Task: estimate the r²SCAN shifted to the HSE06 gap + spin-orbit coupling result for Br6PoRb2 (No. 87).
Answer: real part of the refractive index at 589 nm with the electric field perpendicular to c 2.47 and index of refraction along c at a wavelength of 589 nm 2.43

Task: estimate the r²SCAN result for Ge4La2LiSi2 (No. 65).
Answer: intensity reflection coefficient at 450 nm 51 %, intensity reflection coefficient at 550 nm 57 %, intensity reflection coefficient at 633 nm 63 % and intensity reflection coefficient at 650 nm 63 %